Computed values

monoclinic Na2Sb4O7 in C2/c, monoclinic | HSE06 | high-frequency dielectric constant 3.59 | refractive index 1.89 | birefringence magnitude 0.164 | below-bandgap Fresnel reflectance 0.096 | αel 26.4 Å³ per formula unit
tetragonal Co6TiTaSc4 in I4/mmm, tetragonal | r2SCAN (remark: doubtful) | mean atomic volume 15 Å³ per atom
orthorhombic Si2CN4 in Aea2, orthorhombic, Ni_Si, x_Ni = 12.5% | r2SCAN | length of lattice vector a 5.523 Å | unit-cell edge length b 13.86 Å | c 4.901 Å | avg. dopant–NN distance (4 neighbors) 1.862 Å | per-atom volume change ΔV/V0 1.051 %
NaLiFe2Cl8 in I-4m2 | r²SCAN+U+rVV10 | VB effective density of states at 300 K 9.1e+20 cm^-3 | energy separation to the next valence band of the same spin 0.00 eV | depth of the opposite-spin valence-band top below the VBM 0.04 eV